* Ag3Cu3P2S8 [P1]: Boltzmann equation in r²SCAN+rVV10 lattice thermal conductivity anisotropy ratio κ_max/κ_min at 300 K (BTE, r2SCAN) 1.24, smallest eigenvalue of the κ_L tensor at 300 K (r2SCAN-BTE) 0.50 W/(m K), r2SCAN+vdW average phonon linewidth-to-frequency ratio at 300 K 5.8 %, mean κ_lat at T = 300 K obtained by solving the phonon Boltzmann equation with r2SCAN force constants 0.56 W/(m K)